Simulation summary

formula, symmetry, system, theory, remark, result
KAuS, "Cmcm, no. 63", electron carriers, HSE06 with spin–orbit coupling, -, thermoelectric power at 900 K and a carrier density of 1e+18 cm⁻³ -578 μV/K; thermoelectric power at 900 K and a carrier density of 1e+19 cm⁻³ -380 μV/K; thermoelectric power at 900 K and a carrier density of 1e+20 cm⁻³ -193 μV/K; thermoelectric power at 900 K and a carrier density of 1e+21 cm⁻³ -90 μV/K
TiSn7O16, Immm, holes, r2SCAN with spin–orbit coupling, -, thermoelectric power at 900 K and a carrier density of 1e+18 cm⁻³ 694 μV/K; thermoelectric power at 900 K and a carrier density of 1e+19 cm⁻³ 496 μV/K; thermoelectric power at 900 K and a carrier density of 1e+20 cm⁻³ 300 μV/K; thermoelectric power at 900 K and a carrier density of 1e+21 cm⁻³ 118 μV/K
WO3, "P2_12_12_1, no. 19", electron carriers, HSE06 with spin–orbit coupling, -, thermoelectric power at 900 K and a carrier density of 1e+18 cm⁻³ -694 μV/K; thermoelectric power at 900 K and a carrier density of 1e+19 cm⁻³ -496 μV/K; thermoelectric power at 900 K and a carrier density of 1e+20 cm⁻³ -300 μV/K; thermoelectric power at 900 K and a carrier density of 1e+21 cm⁻³ -125 μV/K
SrGaF5, "C2/c, no. 15", electron carriers, r2SCAN with spin–orbit coupling, -, thermoelectric power at 900 K and a carrier density of 1e+18 cm⁻³ -566 μV/K; thermoelectric power at 900 K and a carrier density of 1e+19 cm⁻³ -369 μV/K; thermoelectric power at 900 K and a carrier density of 1e+20 cm⁻³ -182 μV/K
BiSnBS4, "P2_1, no. 4", electron carriers, r2SCAN with spin–orbit coupling, -, thermoelectric power at 900 K and a carrier density of 1e+18 cm⁻³ -771 μV/K; thermoelectric power at 900 K and a carrier density of 1e+19 cm⁻³ -577 μV/K; thermoelectric power at 900 K and a carrier density of 1e+20 cm⁻³ -379 μV/K; thermoelectric power at 900 K and a carrier density of 1e+21 cm⁻³ -182 μV/K
NaIO2F2, Cmcm, electrons, r2SCAN with spin–orbit coupling, -, thermoelectric power at 900 K and a carrier density of 1e+18 cm⁻³ -795 μV/K; thermoelectric power at 900 K and a carrier density of 1e+19 cm⁻³ -596 μV/K; thermoelectric power at 900 K and a carrier density of 1e+20 cm⁻³ -398 μV/K; thermoelectric power at 900 K and a carrier density of 1e+21 cm⁻³ -200 μV/K
Na2CrO4, "Cmcm, no. 63", valence-band holes, r2SCAN with spin–orbit coupling, -, thermoelectric power at 900 K and a carrier density of 1e+18 cm⁻³ 839 μV/K; thermoelectric power at 900 K and a carrier density of 1e+19 cm⁻³ 640 μV/K; thermoelectric power at 900 K and a carrier density of 1e+20 cm⁻³ 442 μV/K; thermoelectric power at 900 K and a carrier density of 1e+21 cm⁻³ 248 μV/K
antiferroelectric NaCN, Pmmn, holes, HSE06 with spin–orbit coupling, -, thermoelectric power at 900 K and a carrier density of 1e+18 cm⁻³ 814 μV/K; thermoelectric power at 900 K and a carrier density of 1e+19 cm⁻³ 616 μV/K; thermoelectric power at 900 K and a carrier density of 1e+20 cm⁻³ 418 μV/K; thermoelectric power at 900 K and a carrier density of 1e+21 cm⁻³ 224 μV/K
Na2UTeO7, "Ama2, no. 40", electron carriers, HSE06 with spin–orbit coupling, "The electrons are so heavy that they may hop rather than move in bands, which the calculation assumes", thermoelectric power at 900 K and a carrier density of 1e+18 cm⁻³ -817 μV/K; thermoelectric power at 900 K and a carrier density of 1e+19 cm⁻³ -618 μV/K; thermoelectric power at 900 K and a carrier density of 1e+20 cm⁻³ -420 μV/K; thermoelectric power at 900 K and a carrier density of 1e+21 cm⁻³ -220 μV/K
Bi2Te3-type In2Te3, R-3m, electrons, HSE06 with spin–orbit coupling, -, thermoelectric power at 900 K and a carrier density of 1e+21 cm⁻³ -15 μV/K
CaSc2S4, "Pnma, no. 62", electron carriers, HSE06 with spin–orbit coupling, -, thermoelectric power at 900 K and a carrier density of 1e+18 cm⁻³ -606 μV/K; thermoelectric power at 900 K and a carrier density of 1e+19 cm⁻³ -408 μV/K; thermoelectric power at 900 K and a carrier density of 1e+20 cm⁻³ -221 μV/K; thermoelectric power at 900 K and a carrier density of 1e+21 cm⁻³ -97 μV/K
C16H12Ag2N8, "P-1, no. 2", electron carriers, HSE06 with spin–orbit coupling, "The electrons are so heavy that they may hop rather than move in bands, which the calculation assumes", thermoelectric power at 900 K and a carrier density of 1e+18 cm⁻³ -712 μV/K; thermoelectric power at 900 K and a carrier density of 1e+19 cm⁻³ -514 μV/K; thermoelectric power at 900 K and a carrier density of 1e+20 cm⁻³ -314 μV/K; thermoelectric power at 900 K and a carrier density of 1e+21 cm⁻³ -99 μV/K
CsBr3, "Pnma, no. 62", electron carriers, HSE06 with spin–orbit coupling, "The electrons are so heavy that they may hop rather than move in bands, which the calculation assumes", thermoelectric power at 900 K and a carrier density of 1e+18 cm⁻³ -801 μV/K; thermoelectric power at 900 K and a carrier density of 1e+19 cm⁻³ -603 μV/K; thermoelectric power at 900 K and a carrier density of 1e+20 cm⁻³ -404 μV/K; thermoelectric power at 900 K and a carrier density of 1e+21 cm⁻³ -201 μV/K
La2MoO6, "I-42m, no. 121", valence-band holes, r2SCAN with spin–orbit coupling, -, thermoelectric power at 900 K and a carrier density of 1e+18 cm⁻³ 840 μV/K; thermoelectric power at 900 K and a carrier density of 1e+19 cm⁻³ 642 μV/K; thermoelectric power at 900 K and a carrier density of 1e+20 cm⁻³ 443 μV/K; thermoelectric power at 900 K and a carrier density of 1e+21 cm⁻³ 244 μV/K
La2O2(CO3), "Ama2, no. 40", electron carriers, HSE06 with spin–orbit coupling, -, thermoelectric power at 900 K and a carrier density of 1e+18 cm⁻³ -714 μV/K; thermoelectric power at 900 K and a carrier density of 1e+19 cm⁻³ -516 μV/K; thermoelectric power at 900 K and a carrier density of 1e+20 cm⁻³ -319 μV/K; thermoelectric power at 900 K and a carrier density of 1e+21 cm⁻³ -130 μV/K
SmCdGa, P-62m, electrons, HSE06 hybrid DFT, -, thermoelectric power at 900 K and a carrier density of 1e+18 cm⁻³ -24 μV/K; thermoelectric power at 900 K and a carrier density of 1e+19 cm⁻³ -25 μV/K; thermoelectric power at 900 K and a carrier density of 1e+20 cm⁻³ -27 μV/K; thermoelectric power at 900 K and a carrier density of 1e+21 cm⁻³ -37 μV/K